## CaYNi2In4 (space group Amm2)
r²SCAN results
formation energy: -0.5 eV per atom

## Ca3AlSbO7 (space group I4mm)
HSE results
formation energy: -2.6 eV per atom

## VMoC (space group Pca21)
r²SCAN results
formation energy: -0.4 eV per atom

## Ni2PtSn4 (space group R-3m)
r²SCAN results
formation energy: -0.3 eV per atom

## Ba3Sn3N4 (space group C2/m)
r²SCAN results
formation energy: -0.5 eV per atom

## Hf0.743Zr0.257S2 (space group P-3m1), random alloy
r²SCAN+rVV10 results
formation energy: -1.8 eV per atom

## LaCuZn4 (space group P-6m2)
r²SCAN results
formation energy: -0.3 eV per atom

## TiCuSn (space group I4/mmm)
r²SCAN results
formation energy: -0.2 eV per atom